First-principles data

Formula, Symmetry, Functional, Result
Ce3Co2Zn2, C2/m, r²SCAN, volume of the unit cell (14 atoms) 285.1 Å³
triclinic C6H16O14, No. 2, PET-MAD-S 1.6+D3(BJ) (machine-learned potential), volume of the unit cell 259.9 Å³; number of formula units Z 1; volume per atom 7.220 Å³
Ni2SeS, P-6m2, r²SCAN, volume of the unit cell (4 atoms) 60.40 Å³
rhombohedral Cs4CaF6, No. 148, r²SCAN, "volume of the unit cell (hexagonal axes, Z = 3) 842.2 Å³"
monoclinic Ti6CoAs4, No. 12, GGA-PBE, volume of the unit cell (44 atoms) 689.5 Å³; volume per atom 15.67 Å³
tetragonal RbLiCaSe2, No. 119, PET-OMAD-S (machine-learned potential), volume of the unit cell 298.3 Å³; number of atoms in the cell 10
Fr2PoSe2, Cmc21, r²SCAN+rVV10, volume of the unit cell (20 atoms) 869.4 Å³
trigonal Sc3Sb2Te, No. 164, MACE-MPA-0 (machine-learned potential), volume of the unit cell (6 atoms) 154.1 Å³; volume per atom 25.69 Å³
triclinic Cu2TaO4, No. 2, r²SCAN+rVV10, volume of the unit cell (28 atoms) 362.9 Å³
Sn2PtS6, P-3m1, rev-vdW-DF2, volume of the unit cell 192.7 Å³; number of atoms in the cell 9; volume per atom 21.41 Å³
hexagonal B2NP, No. 187, MACE-MPA-0+D3(BJ) (machine-learned potential), volume of the unit cell 45.08 Å³; number of formula units Z 1
C3H6Te, P21/c, r²SCAN+D3(BJ), volume of the unit cell (40 atoms) 443.1 Å³